{"compound": "V2Si2O7", "space_group": "Fd-3m", "method": "DFT-PBEsol", "lowest optical phonon at the zone centre (negative if imaginary) [cm⁻¹]": 82.29}
{"compound": "Si3C", "space_group": "P-3m1", "system": "+3% uniaxial strain along [11-20]", "method": "DFT-r2SCAN", "lowest optical phonon at the zone centre (negative if imaginary) [cm⁻¹]": 94.67}
{"compound": "Sc8CN3", "space_group": "R-3m", "system": "(01-15) surface, ending in 2 Sc over CN", "method": "DFT-r2SCAN", "work function [eV]": 3.3}
{"compound": "C12H19N5O2", "space_group": "P-1", "method": "r²SCAN+rVV10", "mean electron mass [m_e]": 5.90}
{"compound": "Sn2PtBa", "space_group": "Cmcm", "method": "DFT-r2SCAN", "elastic constant (C44) [GPa]": 17.1, "elastic constant (C55) [GPa]": 49.3, "elastic constant (C66) [GPa]": 9.8}
{"compound": "Mn2LaC2", "space_group": "Fddd", "method": "DFT-r2SCAN", "energy of formation [eV/atom]": -0.2}
{"compound": "SrBa2Br6", "space_group": "P-62m", "method": "PET-MAD-S 1.6 (machine-learned potential)", "remark": "without LO-TO splitting", "top optical phonon [cm-1]": 144}
{"compound": "AlCo2", "space_group": "Cmcm", "method": "DFT-r2SCAN", "plasma frequency [eV]": 5.44, "rms Fermi velocity [×10⁵ m/s]": 4.20, "resistivity times mean free path [×10⁻¹⁶ Ω m²]": 9.70, "lowest plasma frequency [eV]": 4.78, "highest plasma frequency [eV]": 5.86, "resistivity times mean free path along best axis [×10⁻¹⁶ Ω m²]": 8.10}